r2SCAN+rVV10 run on bilayer SiTe2 finished: out-of-plane interlayer stiffness = 46.3 GPa/nm, shear stiffness K_s = 12.2 GPa/nm, interlayer gap between outermost atomic planes = 3.546 angstrom